First-principles data

LiNO3·H2O (space group Imm2) was studied in vdW-DF3-opt2, where its net magnetic moment μ equals 0.0 μ_B/atom.